Simulation summary

rutile-type OsO2; HSEsol; spin moment of Os 0.83 μB